DFT results

## Ti<sub>2</sub>GaN(0001) (P6<sub>3</sub>/mmc)/magnesium oxide (100) (Fm-3m) interface
r²SCAN+rVV10 results
minimum interfacial distance: 2.43 Å
potential step due to the interface dipole: 2.71 eV

## niobium phosphide (001) (I4<sub>1</sub>md)/SrTl(110) (Pm-3m) interface
r²SCAN+rVV10 results
minimum interfacial distance: 2.92 Å

## scandium monogermanide (111) (Cmcm)/cadmium sulfide (10-10) (P6<sub>3</sub>mc) interface
r²SCAN+rVV10 results
minimum interfacial distance: 2.54 Å
potential step due to the interface dipole: -0.64 eV

## sodium oxide (111) (Fm-3m)/silicon(111) (Fd-3m) interface
r²SCAN+rVV10 results
minimum interfacial distance: 3.25 Å

## lanthanum disilicate (001) (P2<sub>1</sub>/c)/germanium dioxide (101) (P4<sub>2</sub>/mnm) interface
r²SCAN+rVV10 results
minimum interfacial distance: 1.85 Å

## lead(110) (Fm-3m)/aluminum antimonide (110) (F-43m) interface
r²SCAN+rVV10 results
minimum interfacial distance: 2.82 Å
potential step due to the interface dipole: -0.826 eV

## HgCdTe<sub>2</sub>(001) (P-4m2) [zincblende (100)]/dicalcium silicide (100) (Pnma) interface
r²SCAN+rVV10 results
minimum interfacial distance: 2.46 Å

## Fm-3m TiN(100) on P21/c Ba3P14(011)
r²SCAN+rVV10 results
minimum interfacial distance: 2.58 Å
potential step due to the interface dipole: -0.417 eV

## niobium phosphide (001) (I4<sub>1</sub>md)/zirconium germanate (001) (I4<sub>1</sub>/a) interface
r²SCAN+rVV10 results
minimum interfacial distance: 2.10 Å

## indium phosphide (100) (F-43m)/silicon(100) (Fd-3m) interface
r²SCAN+rVV10 results
minimum interfacial distance: 2.24 Å

## lutetium tantalate (010) (P2/c)/silica(110) (I-42d) interface
r²SCAN+rVV10 results
minimum interfacial distance: 1.68 Å
potential step due to the interface dipole: -2.29 eV

## ScPt(111) (Pm-3m)/cesium oxide (0001) (R-3m) interface
r²SCAN+rVV10 results
minimum interfacial distance: 3.27 Å
potential step due to the interface dipole: 2.70 eV